PET-OMAD-S (machine-learned potential) run on AlGaN2 (I-42d) finished: unit cell volume = 174.8 Å³, number of formula units Z = 4